With DFT-LDA, we obtain for Mg2SbH (space group P4/nmm) a volume of the conventional unit cell of 136.7 Å³ and a number of formula units Z of 2.
With GGA-PBEsol, we obtain for V8Au (space group I4/mmm) a volume of the conventional unit cell (18 atoms) of 240.5 Å³.
With r²SCAN+D3(BJ), we obtain for MoPtS3Se (space group Pm) a volume of the conventional unit cell (6 atoms) of 114.1 Å³.
Calculations on KNaTe (space group P-62m) with r²SCAN yield a volume of the conventional unit cell (Z = 3) of 306.4 Å³.